{"formula": "monoclinic La2CoNi2", "sg": "C2/m", "xc": "r²SCAN", "total magnetic moment per formula unit [Bohr magnetons]": 0.00}
{"formula": "PdGa", "sg": "P213", "xc": "r²SCAN", "total magnetic moment per formula unit [Bohr magnetons]": 0.00}
{"formula": "rhombohedral RbCrSe2", "sg": "R-3m", "xc": "LDA", "total magnetic moment per formula unit [Bohr magnetons]": 3.0}
{"formula": "monoclinic Y2Hf4Al3N3", "sg": "C2/c", "xc": "r²SCAN", "total magnetic moment per formula unit [Bohr magnetons]": 0.43}
{"formula": "orthorhombic TiCo6Si5", "sg": "Cmmm", "xc": "HSE06", "remark": "another spin order may be lower", "total magnetic moment per formula unit [Bohr magnetons]": 6.0}
{"formula": "monoclinic Na4NiRuO6", "sg": "C2", "xc": "r²SCAN+U", "total magnetic moment per formula unit [Bohr magnetons]": 0.00}
{"formula": "tetragonal CBi2", "sg": "P4/mmm", "xc": "r²SCAN+rVV10", "total magnetic moment per formula unit [Bohr magnetons]": 0.00}
{"formula": "monoclinic CrV2Te4", "sg": "Cm", "xc": "r²SCAN+rVV10", "total magnetic moment per formula unit [Bohr magnetons]": 8.03}
{"formula": "cubic Fe5Mn3", "sg": "Im-3m", "xc": "SCAN", "remark": "another spin order may be lower", "total magnetic moment per formula unit [Bohr magnetons]": 14.99}
{"formula": "tetragonal PtPb2", "sg": "I4/mcm", "xc": "r²SCAN", "total magnetic moment per formula unit [Bohr magnetons]": 0.00}
{"formula": "orthorhombic Sc4SiSe2", "sg": "Cmcm", "xc": "r²SCAN", "total magnetic moment per formula unit [Bohr magnetons]": 0.65}
{"formula": "monoclinic Zn(BF4)F", "sg": "C2/c", "xc": "r²SCAN+rVV10", "total magnetic moment per formula unit [Bohr magnetons]": 0.00}
{"formula": "tetragonal In11S16", "sg": "P-4m2", "xc": "r²SCAN+rVV10", "total magnetic moment per formula unit [Bohr magnetons]": 0.00}
{"formula": "L12 Ni3Al", "xc": "r²SCAN", "total magnetic moment per formula unit [Bohr magnetons]": 0.90}
{"formula": "Rh2TeBr4Cl", "sg": "P-1", "xc": "r²SCAN+D4", "total magnetic moment per formula unit [Bohr magnetons]": 0.00}
{"formula": "orthorhombic PdCrO4", "sg": "Cmmm", "xc": "r²SCAN", "total magnetic moment per formula unit [Bohr magnetons]": 0.00}